Calculations on zinc metatitanate (C2/m) with HSE06 yield a total magnetic moment per formula unit of 0.00 μB.
With r2SCAN+rVV10, we obtain for KSiB5 (P4mm) a total magnetic moment per formula unit of 0.00 μB.
Calculations on Ni2Al2O5 (Pmma) with r2SCAN+U+rVV10 yield a total magnetic moment per formula unit of 0.00 μB.
With r2SCAN, we obtain for Chevrel-phase TlMo6S8 (remark: the magnetic order is undecided) a total magnetic moment per formula unit of 1.16 μB.
Calculations on Na2BeAs2 (P-421m) with HSEsol yield a total magnetic moment per formula unit of 0.00 μB.
With r2SCAN, we obtain for LiBaBr3 (Ama2) a total magnetic moment per formula unit of 0.00 μB.
Calculations on PaPS (I4/mmm) with r2SCAN yield a total magnetic moment per formula unit of 0.00 μB.
With r2SCAN, we obtain for BaMn2Ge2 (I4/mmm) a total magnetic moment per formula unit of 0.00 μB.